Computed values

* CaBi2HfO6 in R3, No. 146, electron carriers: r2SCAN + spin-orbit coupling max. power factor/τ (T = 300 K) 10 ×10¹⁰ W/(m K² s), max. power factor/τ (T = 600 K) 19 ×10¹⁰ W/(m K² s), max. power factor/τ (T = 900 K) 24 ×10¹⁰ W/(m K² s)
* α-NbO(PO4), electron carriers: HSE06 + spin-orbit coupling max. power factor/τ (T = 300 K) 16 ×10¹⁰ W/(m K² s), max. power factor/τ (T = 600 K) 32 ×10¹⁰ W/(m K² s), max. power factor/τ (T = 900 K) 38 ×10¹⁰ W/(m K² s)
* stannite CuZn2InS4 in I-42m, No. 121, p-type conduction: HSE06 + spin-orbit coupling maximum power factor divided by relaxation time at 300 K with a Seebeck coefficient magnitude of at least 100 μV/K 17 ×10¹⁰ W/(m K² s)
* CdZn3O4 in Pmn21, No. 31, p-type conduction: r2SCAN + spin-orbit coupling (remark: The undoped crystal's own electrons and holes change the coefficient by 10 μV/K or more up to 10¹⁹ per cm³ at 900 K, and the second set's often at heavier doping and lower temperature too. Those values, of which some even have their sign reversed, hang on the gap, and on giving electrons and holes the same relaxation time. r2SCAN usually makes a gap too narrow. HSE06 gives these bands a gap of 1.98 eV) max. power factor/τ (T = 300 K) 12 ×10¹⁰ W/(m K² s), max. power factor/τ (T = 600 K) 35 ×10¹⁰ W/(m K² s), max. power factor/τ (T = 900 K) 53 ×10¹⁰ W/(m K² s)